Computed values

With HSE06, we obtain for RuAsP in Pmn21 a calculated direct gap E_g^dir of 1.68 eV and a calculated band gap including spin-orbit coupling of 0.99 eV. Measurements on RuAsP (phase not stated) find an optical gap of 0.8 eV (298 K, approximate, sintered powder, diffuse reflectance).
Calculations on C17H14N2O in P-1 with r2SCAN+rVV10 yield an O-site V_zz of 17.2 ×10²¹ V/m², an O quadrupolar asymmetry parameter η_Q of 0.70, a magnitude of e²qQ/h at the O site of 10.7 MHz and a maximum oxygen nuclear quadrupole resonance (NQR) frequency of 2.96 MHz.
Calculations on Si (001) with a CaSi overlayer, with N segregated at the interface with r2SCAN yield an interfacial energy of 0.28 J m-2.
With r2SCAN, we obtain for ZnSiAsP in Cc a NLO coefficient d_powder of 56.3 pm/V, a d_max for E(2ω) ∥ E(ω) of 81.5 pm/V and a Miller coefficient of 0.072 pm/V.
Calculations on C6H7N3O in C2/c with r2SCAN + spin-orbit coupling yield a r2SCAN band gap with spin-orbit coupling of 2.72 eV.
With HSE06, we obtain for Cd_Te in hexagonal CdTe an E(+2/+1) - E_VBM of 1.07 eV, an E_CBM - E(+2/+1) of 0.55 eV, an E(+1/0) - E_VBM of 1.13 eV, an E_CBM - E(+1/0) of 0.48 eV, an E(0/-1) - E_VBM of 1.56 eV and an E_CBM - E(0/-1) of 0.05 eV.
Calculations on Zr6CI12 in R-3 with r2SCAN+rVV10 yield a Bader volume averaged over Zr sites of 15.5 Å³, a Bader volume averaged over C sites of 15.7 Å³ and a Bader volume averaged over I sites of 42.4 Å³.
With r2SCAN with HSE06's shift, we obtain for a-S0.77Ge0.23 (remark: a learned potential made the glass) an index of refraction (n) for 1550 nm light of 2.051.
With r2SCAN, we obtain for strontium titanium ruthenium oxide (Sr6TiRu2O12) in C2/m an average phonon frequency of the Sr atoms of 136 cm^-1, an average phonon frequency of the Ti atoms of 306 cm^-1, an average phonon frequency of the Ru atoms of 267 cm^-1 and an average phonon frequency of the O atoms of 379 cm^-1.
With PBE0, we obtain for Cs2Ga2As2O in C2/m (+4.5% shear strain between [100] and [010]) a lowest optical phonon frequency at Γ (imaginary shown as negative) of 46.42 cm^-1.
Calculations on ZnCN2 in R-3m with r2SCAN yield an α_e of 2.37, a polaronic binding energy of a conduction electron of 127 meV, a polaron-renormalized electron effective mass of 1.1 m₀, a hole Fröhlich coupling constant of 3.13, a hole polaron binding energy of 168 meV and an average energy of the polar longitudinal-optic modes of 52 meV.
Calculations on Na2Mg2Al(PO4)3 in C2 with r2SCAN yield an optical dielectric constant of 2.16, a lowest optic-mode frequency ω_opt,min of 68 cm^-1, a frequency of the highest optical mode at the Γ point (LO–TO splitting included) of 1200 cm^-1 and an inverse effective dielectric constant (1/ε_∞ − 1/ε_0) of 0.251.
With PBEsol, we obtain for BaPtZn in P63/mmc (remark: without LO-TO splitting) a highest optical phonon frequency at Γ of 182 cm^-1.
Calculations on the (10-10) surface of anti-CdI2-type Ti2O in P-3m1 (ending in half a plane of O over Ti) with r2SCAN yield an isotropic part of the surface stress tensor (positive for tension) of 1.6 N/m.
With HSE06, we obtain for CsLaTa2O7 in P4/mmm a calculated VBM–CBM gap of 3.8 eV.
Calculations on thallium scandium bromide (Tl4ScBr7) in C2/m with HSE06 yield a calculated VBM–CBM gap of 3.1 eV.